First-principles data

r2SCAN+D4 predicts that CrB (space group Cmcm) (remark: in its own antiferromagnetic order) has a magnetization M of 0.0 Bohr magnetons per atom. DFT-r2SCAN predicts that Hf2VCr3 (space group R-3m, #166) has a Fermi-level DOS projected onto Hf 5d orbitals (per eV per Hf atom) of 0.69, a Fermi-level DOS projected onto V 3d orbitals (per eV per V atom) of 0.63 and a Fermi-level DOS projected onto Cr 3d orbitals (per eV per Cr atom) of 0.64. DFT-PBEsol gives HfTi2SiC4 (space group P3m1, #156) (under biaxial strain of -0.8% in the (0001) plane) (remark: doubtful) an orientationally averaged electronic relative permittivity ε_r,∞ of 18.17 and a direction-averaged n(0) of 4.263. DFT-r2SCAN predicts that FeOsTe4 (space group P2/m, #10) has a principal EFG component V_zz at the Fe site of 1.82 ×10²¹ V/m² and a Fe quadrupolar asymmetry parameter η_Q of 0.58. Experimentally, ScVO4 (I41/amd) has a density of 3600 kg/m³. DFT-r2SCAN predicts that scheelite-type ScVO4 (space group I41/a) has a mass per unit volume of 4.249 g/cm^3, a mean nearest-neighbour distance of 1.804 Å, an a of 4.851 Å, a c-axis lattice parameter of 10.62 Å and a mean bond length between the Sc site and its 8 nearest neighbours of 2.228 Å. linear response in PBEsol predicts that NbTcSi (space group P-62m, #189) has an electron-phonon coupling constant λ of 0.98. Experiment gives Ag on ZrO2 a work of adhesion of 0.43 J/m² (liquid metal). r2SCAN+rVV10 predicts that Ag(001) on ZrO2(−111) (baddeleyite structure) (remark: this method failed a lab check: a work of adhesion's change between two substrates) has a work of separation of 0.77 J/m^2, a work of adhesion (limited to the metal's work of cohesion) of 0.77 J/m^2 and a Young–Dupré contact angle of 114 deg. r2SCAN+rVV10 predicts that C4H7I2NS2 (space group Cc, #9) has a calculated minimum direct energy gap of 2.51 eV and a calculated band gap with SOC of 2.26 eV. DFT-r2SCAN predicts that KNbS2 (space group P63/mmc, #194) has an elastic stiffness constant C11 of 146 GPa, an elastic stiffness constant C12 of 52.2 GPa, an elastic stiffness constant C13 of 33.6 GPa, an elastic stiffness constant C33 of 166 GPa and an elastic stiffness constant C44 of 44.9 GPa. DFT-r2SCAN gives DyPt4In4 (space group P63/mmc, #194) a d_NN(Pt–In) of 2.74 Å and a d_NN(Dy–Pt) of 2.98 Å. DFT-r2SCAN gives the YAl2Ge2 (10-10) surface (space group P-3m1, #164) (terminated by half a plane of Y, with AlGe beneath) a vacuum work function of 3.4 eV. DFT-r2SCAN gives GdZnIn (space group P63/mmc) a Fermi-level DOS projected onto Gd 5d orbitals (per eV per Gd atom) of 0.75, a Fermi-level DOS projected onto Gd 4f orbitals (per eV per Gd atom) of 0.035, a Fermi-level DOS projected onto Zn 3d orbitals (per eV per Zn atom) of 0.011, a Fermi-level DOS projected onto In 5s orbitals (per eV per In atom) of 0.008 and a Fermi-level DOS projected onto In 5p orbitals (per eV per In atom) of 0.34. DFT-r2SCAN gives NaZn2(HPO4)(PO4) (space group P-1, #2) an elastic stiffness constant C24 of 6.0 GPa, an elastic stiffness constant C25 of 0.3 GPa, an elastic stiffness constant C26 of 10.9 GPa, an elastic stiffness constant C34 of -0.4 GPa, an elastic stiffness constant C35 of 0.0 GPa and an elastic stiffness constant C36 of 0.9 GPa. DFT-r2SCAN gives Ta2Co (space group I4/mcm, #140) (+3% axial strain along [110] at fixed cross-section) a mean nearest-neighbour distance of 2.580 Å, a smallest first-neighbour distance of cobalt of 2.484 Å and a largest Co–ligand distance in the first coordination shell of 2.649 Å. DFT-PBEsol predicts that RuLiZn2 (space group Fm-3m) has a lowest zone-centre optic mode frequency (negative when imaginary) of 179.8 cm-1, an electron-phonon coupling parameter of 0.236 and a 300 K electron mean free path of 10.89 nm. DFT-r2SCAN gives ordered LaP0.2Sb0.8 (space group I4/mmm, #139) (+3.6% equibiaxial strain in (001), other strain components zero) a N(E) within ~0.2 eV of E_F of 0.057 states/eV per atom, an energy relative to the unstrained structure of 36.52 meV per atom and a direction-averaged in-plane stress σ_ip (positive for tension) of 4.369 GPa. r2SCAN with HSE06 band edges gives V5Si3 on Si(110), with segregated S (remark: this method failed its lab check) an n-type SBH of 0.42 eV and a p-type SBH of 0.70 eV. DFT-r2SCAN gives fluorine on the oxygen site next to a magnesium vacancy in MgO a donor level (+1/0) above E_v of -0.07 eV and an acceptor level (0/-1) above E_v of 0.29 eV. DFT-HSE06 gives niobium on the tungsten site next to oxygen on the sulfur site in 2H-WS2 (remark: shallow levels aren't counted) a most favorable charge state for all E_F from VBM to CBM of -1 e. r2SCAN+rVV10 gives Ca2EuAsCl3 (space group P4/mmm, #123) a reflectivity for light of wavelength 450 nm of 17 %, a reflectivity for light of wavelength 550 nm of 18 %, a reflectivity for light of wavelength 633 nm of 16 % and a reflectivity for light of wavelength 650 nm of 16 %. r2SCAN+rVV10 with HSE06 band edges gives P21/m HfS3(001) on Ibam SiS2(110) a valence-band offset (HfS3 minus SiS2) of 0.270 eV and a conduction-band offset (HfS3 minus SiS2) of -1.67 eV. MACE-MPA-0 (machine-learned potential) gives ordered Mg1.5Zn0.5SiO4 (space group Cm, #8) a lowest zone-centre optic mode frequency (negative when imaginary) of 69.28 cm-1. r2SCAN+rVV10 gives amorphous As34Ge29S37 (remark: a learned potential made the glass; this method failed its lab check; its conductivities tend to be low) a κ at room temperature in the Allen-Feldman model of 0.194 W/(m·K) and a thermal diffusivity α at room temperature of 0.130 mm²/s. DFT-HSE06 gives phosphorus on the nitrogen site next to phosphorus on the nitrogen site in GaN a defect magnetic moment μ in the q = +2 state of 0 μB and a defect magnetic moment μ in the q = 0 state of 0 μB. DFT-PBEsol gives MgZn3S2Te2 (space group Amm2) a lowest zone-centre optic mode frequency (negative when imaginary) of 42.47 cm-1. r2SCAN+rVV10 gives the (11-20) surface of La2FeSnO6 (space group R-3) (11.6 Å film) (remark: not the ground state) an E_vac − E_CBM of 3.6 eV. DFT-r2SCAN predicts that the NbPdSi (210) surface (space group Pnma, #62) has a vacuum work function of 4.7 eV. r2SCAN and r2SCAN+rVV10 gives defect chalcopyrite CdAl2Se4 (space group I-4, #82) a largest linear electro-optic coefficient of 3.03 pm/V, a (n³r)_max of 40.2 pm/V and a maximum electro-optic figure of merit n³r/ε (ε along the field) of 4.77 pm/V. r2SCAN+rVV10 gives melt-quenched amorphous SiCN (atomic ratio Si:C:N = 40:51:9, 2.881 g/cc) (remark: a learned potential made the glass; this method failed its lab check; its conductivities tend to be low) a κ at room temperature in the Allen-Feldman model of 1.36 W/(m·K) and a thermal diffusivity α at room temperature of 0.646 mm²/s. DFT-PBEsol gives iridium on the silicon site in NiSi2 (space group Fm-3m, #225) (1-in-16 replacement) an energy of substitution of 0.4 eV. WC gives YbFCl (space group P4/nmm, #129) (at p = 12 GPa) an average volume per atom of 15 Å^3/atom. DFT-r2SCAN gives SrZn2GaSn (space group I4mm, #107) a principal EFG component V_zz at the Sn site of 2.12 ×10²¹ V/m² and a Sn quadrupolar asymmetry parameter η_Q of 0.00.